compound; space group; theory; remark; result
wurtzite aluminum nitride; -; PBE+D4; -; "volume of the conventional unit cell (Z = 2) 41.53 Å³; volume per atom 10.38 Å³"
Zr2Ti2Al3; Cmmm; r2SCAN meta-GGA; -; "cell volume V 251.2 Å³; number of formula units Z 2"
WMoS4; Cm; PET-OMAD-S+D3(BJ) (machine-learned potential); -; "volume of the conventional unit cell 391.5 Å³; number of atoms in the cell 24"
MgTi3N4; Pm-3m; r2SCAN meta-GGA; -; unit-cell volume (Z = 1) 75.84 Å³
argutite (germanium dioxide); -; r2SCAN meta-GGA; -; conventional cell volume (Z = 2) 56.34 Å³
Ba3ScInN4; C2/c; r2SCAN meta-GGA; -; cell volume (Z = 16) 3452 Å³
ScZn2Ga; P4/mmm; DFT-LDA; -; "volume of the conventional unit cell 61.96 Å³; number of atoms in the cell 4"
Fe5Ga; C2/m; DFT (PBEsol); -; "conventional cell volume 136.1 Å³; number of atoms in the cell 12"
TiIrSi2; P21/m; PET-OMat-S (machine-learned potential); -; "unit cell volume 115.3 Å³; number of formula units Z 2"
LiAu2Sn; Fm-3m; vdW-DF-cx; -; "unit-cell volume 287.9 Å³; number of formula units Z 4; volume per atom 17.99 Å³"
CaMn2Si2N; I4/mmm; HSE06 hybrid DFT; "not the ground state; doubtful"; unit cell volume (Z = 2) 193.4 Å³
YSc2Al3N6; P2/m; PET-MAD-S 1.6+D3(BJ) (machine-learned potential); -; "volume of the conventional unit cell 129.4 Å³; number of formula units Z 1"
beta-cadmium uranate; -; r2SCAN meta-GGA; -; "volume of the unit cell 171.0 Å³; number of atoms in the cell 12; volume per atom 14.25 Å³"
laitakarite (Bi4Se2S); -; DFT-LDA; -; "cell volume V (hexagonal axes) 594.5 Å³; number of atoms in the cell 21"
C15 ZrCr2; Fd-3m; WC; -; "unit-cell volume 351.9 Å³; number of atoms in the cell 24"
TaMoGa; I4mm; vdW-DF3-opt2; -; "unit cell volume (6 atoms) 96.79 Å³; volume per atom 16.13 Å³"
Pb2CGe; Fmm2; r2SCAN meta-GGA; -; "volume of the conventional unit cell (Z = 4) 442.0 Å³; volume per atom 27.63 Å³"
Rb2CO3; P21/c; revPBE+D3; -; "unit cell volume 448.8 Å³; number of formula units Z 4; volume per atom 18.70 Å³"
chalcostibite CuSbS2; Pnma; DFT (PBE); -; cell volume V (Z = 4) 341.1 Å³
cubic calcium stannate; -; optB88-vdW; -; unit cell volume (5 atoms) 67.89 Å³
Ta2TiW5; Pmm2; DFT (PBEsol); -; "volume of the unit cell 131.1 Å³; number of atoms in the cell 8"
Ba3GeAlSn2; Imm2; r²SCAN+D3(BJ)-ATM+SOC; -; "unit-cell volume 483.1 Å³; number of atoms in the cell 14"
Mg3Ni5PdSb3; Imm2; GAM; -; "unit cell volume 360.7 Å³; number of atoms in the cell 24; volume per atom 15.03 Å³"
K2CdSnS4; I-42m; DFT (PBEsol); -; "conventional cell volume 397.1 Å³; number of atoms in the cell 16"
NiAl2; Fm-3m; r2SCAN meta-GGA; -; "conventional cell volume 178.8 Å³; number of formula units Z 4"
Ta2Ru; I4/mmm; revTPSS; -; unit cell volume (Z = 2) 97.80 Å³
ZrHf2Se; Cmcm; DFT (PBEsol); -; "volume of the conventional unit cell (Z = 4) 314.5 Å³; volume per atom 19.66 Å³"
Pb5SSe3Te; R3m; DFT (PBEsol); -; "unit-cell volume (hexagonal axes) 862.8 Å³; number of formula units Z 3"
Pb2CoN2; I4/mmm; MACE-MPA-0 (machine-learned potential); not the ground state; "volume of the unit cell 167.0 Å³; number of atoms in the cell 10; volume per atom 16.70 Å³"
Ru3Ni3Ge2Si; P-62m; DFT (PBEsol); -; unit-cell volume (9 atoms) 110.8 Å³
fluorite cadmium fluoride; Fm-3m; PBEsol+D3; -; "cell volume 156.1 Å³; number of formula units Z 4; volume per atom 13.01 Å³"
Pb2CoWO6; Fm-3m; r2SCAN meta-GGA; -; unit-cell volume (Z = 4) 504.4 Å³